Calculated properties

With MACE-MPA-0 (machine-learned potential), we obtain for LaFePtGa2 (I-4m2, tetragonal) a conventional cell volume (10 atoms) of 191.3 Å³ and a volume per atom of 19.13 Å³.
With GGA-PBEsol, we obtain for Sr3AsSb (Pmmn, orthorhombic) a cell volume V of 345.1 Å³ and a number of formula units Z of 2.
With PET-OMat-S (machine-learned potential), we obtain for Sr3TiMoO7 (I4mm, tetragonal) a unit cell volume of 330.1 Å³ and a number of atoms in the cell of 24.
With GGA-PBEsol, we obtain for In5AlN4Sb2 (Pmm2, orthorhombic) a unit cell volume of 232.0 Å³ and a number of formula units Z of 1.
Calculations on hexagonal InGaO3 (P63/mmc, hexagonal) with HSE yield a unit-cell volume (10 atoms) of 114.8 Å³.
Calculations on Ta2Mo (I4/mmm, tetragonal) with r²SCAN yield a cell volume of 102.6 Å³ and a number of atoms in the cell of 6.
Calculations on Rb2BiSbO4 (C2, monoclinic) with GGA-PBEsol yield a cell volume V (Z = 2) of 332.7 Å³.
Calculations on LaCo9Ga4 (I4/mcm) with r²SCAN yield a cell volume V of 756.6 Å³ and a number of atoms in the cell of 56.
With HSE06+D3, we obtain for A15 V3Ir (Pm-3n, cubic) a cell volume (Z = 2) of 101.4 Å³.
Calculations on LaIr (Cmcm, orthorhombic) with r2SCAN+rVV10 yield a unit cell volume (Z = 4) of 188.9 Å³.
Calculations on CaFeNbO5 (Cc, monoclinic) with PBE+U yield a conventional cell volume of 442.2 Å³ and a number of formula units Z of 4.
Calculations on Y2RuGeSi (C2/m) with r²SCAN yield a unit-cell volume (20 atoms) of 405.8 Å³ and a volume per atom of 20.29 Å³.